Task: estimate the r²SCAN+rVV10 result for Li<sub>2</sub>NaI<sub>2</sub>Br (space group Cmc2<sub>1</sub>, no. 36).
Answer: volume of the unit cell (24 atoms) 781.7 Å³

Task: estimate the PBE result for sulvanite-type TaCu<sub>3</sub>S<sub>4</sub> (space group P-43m, no. 215).
Answer: volume of the unit cell (8 atoms) 174.3 Å³